| crystal | theory | maximum first-shell bond length around nitrogen [angstrom] |
|---|---|---|
| orthorhombic tantalum(V) nitride | r2SCAN | 2.261 |